Simulation summary

r2SCAN gives NdGa2Al2 [I4/mmm] an isochoric heat capacity (50 K) of 36.5 J/(mol K), an isochoric heat capacity (100 K) of 77.0 J/(mol K), an isochoric heat capacity (200 K) of 108.0 J/(mol K), an isochoric heat capacity (298 K) of 116.5 J/(mol K), an isochoric heat capacity (600 K) of 122.5 J/(mol K) and an isochoric heat capacity (1000 K) of 124.0 J/(mol K).